Simulation summary

Mg4ZnS3Se2 [Cm] by DFT (PBEsol) -> calculated energy gap 2.38 eV
VMnFeNi [F-43m] by r2SCAN meta-GGA -> calculated energy gap 0.00 eV
AgAsSe2 [R-3m, rhombohedral] by HSE06 hybrid DFT -> calculated energy gap 0.37 eV; vs measured: AgAsSe2 (rocksalt (B1), Fm-3m): band gap 0.9 eV
titanium(IV) selenide, nanosheet, in-plane εxx = εyy = +1% by r2SCAN meta-GGA -> calculated energy gap 0.00 eV